{"compound": "KBaP", "space_group": "F-43m", "method": "RPA@r2SCAN", "heat of formation [eV per atom]": -0.8}
{"compound": "monoclinic rubidium lithium beryllium fluoride RbLi2Be2F7", "space_group": "P2_1/c", "method": "r2SCAN", "heat of formation [eV per atom]": -3.4}
{"compound": "cubic titanium niobium fluoride TiNbF6", "space_group": "Fm-3m", "method": "SevenNet-l3i5 (machine-learned potential)", "heat of formation [eV per atom]": -3.0}
{"compound": "orthorhombic indium antimonide InSb", "space_group": "Cmcm", "method": "PET-MAD-S 1.6 (machine-learned potential)", "heat of formation [eV per atom]": 0.0, "measured": "InSb (zincblende, F-43m): formation enthalpy -30.5 kJ/mol, or -0.158 eV/atom (300 K)"}